Calculated properties

## RbAg2AuS2 (C2/m)
r2SCAN+rVV10 results
formation energy: -0.48 eV per atom